Calculated properties

[r2SCAN] Hf2 Ni1 Si2 (space group C2/m) (remark: metallic, and in good metals electrons carry most of the heat): bulk over shear modulus = 1.96, longitudinal sound speed = 5.40 km/s, transverse sound speed = 2.97 km/s, mean sound speed = 3.31 km/s, Debye temperature = 396 K, minimum lattice thermal conductivity = 1.0 W/(m K)
[r2SCAN] Al3 Ho2 Si2 (space group C2/m) (remark: metallic, and in good metals electrons carry most of the heat): bulk over shear modulus = 1.30, longitudinal sound speed = 5.70 km/s, transverse sound speed = 3.51 km/s, mean sound speed = 3.87 km/s, Debye temperature = 435 K, minimum lattice thermal conductivity = 1.0 W/(m K)